Computed values

We ran HSE on Mg₃PN₃ (P6₃/mmc) and found that its volume of the conventional unit cell (Z = 2) is 180.7 Å³. We ran LDA on TaW (Pm3̄m) and found that its cell volume V (2 atoms) is 32.16 Å³.